Calculated properties

GeIrTe4 [C2/m] by r²SCAN+rVV10 → field gradient Vzz (Ge) -4.61 ×10²¹ V/m², field gradient's asymmetry (Ge) 0.69, quadrupole coupling size (Ge) 21.9 MHz, highest NQR line (Ge) 3.50 MHz
O₈S₂TlY [P3̄m1] by r²SCAN → field gradient Vzz (Tl) 0.173 ×10²¹ V/m², field gradient's asymmetry (Tl) 0.00, field gradient Vzz (Y) -1.28 ×10²¹ V/m², field gradient's asymmetry (Y) 0.00, field gradient Vzz (S) -3.38 ×10²¹ V/m², field gradient's asymmetry (S) 0.00
Ruddlesden–Popper Fe₂O₇SrTb₂ by r²SCAN+U → field gradient Vzz (Sr) -6.56 ×10²¹ V/m², field gradient's asymmetry (Sr) 0.29, quadrupole coupling size (Sr) 48.3 MHz, highest NQR line (Sr) 8.00 MHz, field gradient Vzz (Fe) 3.19 ×10²¹ V/m², field gradient's asymmetry (Fe) 0.38
Fe₂PdPt₈ [C2/m] by r²SCAN → field gradient Vzz (Fe) -1.44 ×10²¹ V/m², field gradient's asymmetry (Fe) 0.51, field gradient Vzz (Pd) 1.36 ×10²¹ V/m², field gradient's asymmetry (Pd) 0.54, quadrupole coupling size (Pd) 21.7 MHz, highest NQR line (Pd) 6.20 MHz
Ba₂NbO₆Sr [P2₁/c] by r²SCAN → field gradient Vzz (Ba) -6.00 ×10²¹ V/m², field gradient's asymmetry (Ba) 0.23, quadrupole coupling size (Ba) 34.2 MHz, highest NQR line (Ba) 17.3 MHz, field gradient Vzz (Sr) 2.42 ×10²¹ V/m², field gradient's asymmetry (Sr) 0.69
RbCmP₄O₁₂ [C2/c] by r²SCAN → field gradient Vzz (Rb) -2.80 ×10²¹ V/m², field gradient's asymmetry (Rb) 0.72, quadrupole coupling size (Rb) 9.03 MHz, highest NQR line (Rb) 4.89 MHz
Co₂PdPt [Cmmm] by r²SCAN → field gradient Vzz (Co) -5.64 ×10²¹ V/m², field gradient's asymmetry (Co) 0.06, quadrupole coupling size (Co) 57.3 MHz, highest NQR line (Co) 12.3 MHz, field gradient Vzz (Pd) -2.74 ×10²¹ V/m², field gradient's asymmetry (Pd) 0.80
Cl₃CuNd₄O₁₅Te₅ [C2] by r²SCAN → field gradient Vzz (Cu) 3.46 ×10²¹ V/m², field gradient's asymmetry (Cu) 0.55, quadrupole coupling size (Cu) 18.4 MHz, highest NQR line (Cu) 9.67 MHz
AgBaO₂ [Cmcm] by r²SCAN → field gradient Vzz (Ag) 12.5 ×10²¹ V/m², field gradient's asymmetry (Ag) 0.63, field gradient Vzz (Ba) 4.97 ×10²¹ V/m², field gradient's asymmetry (Ba) 0.94, quadrupole coupling size (Ba) 28.4 MHz, highest NQR line (Ba) 16.1 MHz
Ca₂Na₃O₆Pa [C2/m] by r²SCAN → field gradient Vzz (Ca) 2.36 ×10²¹ V/m², field gradient's asymmetry (Ca) 0.07, quadrupole coupling size (Ca) 2.33 MHz, highest NQR line (Ca) 0.499 MHz, field gradient Vzz (Pa) 29.8 ×10²¹ V/m², field gradient's asymmetry (Pa) 0.11
YZnF6 [Fm-3m] by r²SCAN → field gradient Vzz (Y) 0.00 ×10²¹ V/m², field gradient Vzz (Zn) 0.00 ×10²¹ V/m², field gradient Vzz (F) 14.4 ×10²¹ V/m², field gradient's asymmetry (F) 0.00
CuSScSe₂Sn [Cmcm] by r²SCAN → field gradient Vzz (S) -5.15 ×10²¹ V/m², field gradient's asymmetry (S) 0.41, quadrupole coupling size (S) 8.64 MHz, highest NQR line (S) 4.44 MHz
Bi₂S₅Zr [Cmcm] by r²SCAN+rVV10 → field gradient Vzz (Bi) -19.6 ×10²¹ V/m², field gradient's asymmetry (Bi) 0.73, quadrupole coupling size (Bi) 200 MHz, highest NQR line (Bi) 31.8 MHz, field gradient Vzz (Zr) 7.41 ×10²¹ V/m², field gradient's asymmetry (Zr) 0.84
Ga4SnO8 [C2/m] by r²SCAN → field gradient Vzz (Sn) -8.01 ×10²¹ V/m², field gradient's asymmetry (Sn) 0.63
Tl2AgCuSe4 [I-4] by r²SCAN+rVV10 → field gradient Vzz (Se) -18.5 ×10²¹ V/m², field gradient's asymmetry (Se) 0.61
Sn₂Ti₈W [Immm] by r²SCAN → field gradient Vzz (W) -37.6 ×10²¹ V/m², field gradient's asymmetry (W) 0.16, field gradient Vzz (Sn) 4.60 ×10²¹ V/m², field gradient's asymmetry (Sn) 0.90
AgF₁₂Sb₂ [P1̄] by r²SCAN+rVV10 → field gradient Vzz (Ag) -24.8 ×10²¹ V/m², field gradient's asymmetry (Ag) 0.12, field gradient Vzz (Sb) 5.68 ×10²¹ V/m², field gradient's asymmetry (Sb) 0.74, quadrupole coupling size (Sb) 74.5 MHz, highest NQR line (Sb) 20.6 MHz
Ag₂Au₉La₃ [Immm] by r²SCAN → field gradient Vzz (Ag) -3.60 ×10²¹ V/m², field gradient's asymmetry (Ag) 0.93
GdZr2F11 [Ibam] by r²SCAN → field gradient Vzz (Gd) 11.8 ×10²¹ V/m², field gradient's asymmetry (Gd) 0.24, quadrupole coupling size (Gd) 363 MHz, highest NQR line (Gd) 183 MHz, field gradient Vzz (Zr) -6.41 ×10²¹ V/m², field gradient's asymmetry (Zr) 0.18
AgAlSi2O6 [C2/c] by r²SCAN → field gradient Vzz (Si) -2.09 ×10²¹ V/m², field gradient's asymmetry (Si) 0.11
Cl₄H₄NTl [I4₁/a] by r²SCAN+rVV10 → field gradient Vzz (H) 3.04 ×10²¹ V/m², field gradient's asymmetry (H) 0.01, quadrupole coupling size (H) 0.210 MHz, highest NQR line (H) 0.158 MHz, field gradient Vzz (Cl) 20.3 ×10²¹ V/m², field gradient's asymmetry (Cl) 0.08
Al₃Ca₂Pt₄Zn [P4̄m2] by r²SCAN → field gradient Vzz (Ca) 1.72 ×10²¹ V/m², field gradient's asymmetry (Ca) 0.32, quadrupole coupling size (Ca) 1.70 MHz, highest NQR line (Ca) 0.360 MHz, field gradient Vzz (Zn) 1.01 ×10²¹ V/m², field gradient's asymmetry (Zn) 0.00
AgBiF₆K₂ [P2₁/c] by r²SCAN → field gradient Vzz (Bi) 4.21 ×10²¹ V/m², field gradient's asymmetry (Bi) 0.21, quadrupole coupling size (Bi) 42.9 MHz, highest NQR line (Bi) 7.13 MHz
BeH₄LiRb [P2₁/m] by r²SCAN → field gradient Vzz (Rb) 2.93 ×10²¹ V/m², field gradient's asymmetry (Rb) 0.46, quadrupole coupling size (Rb) 9.46 MHz, highest NQR line (Rb) 4.90 MHz, field gradient Vzz (Li) -0.093 ×10²¹ V/m², field gradient's asymmetry (Li) 0.60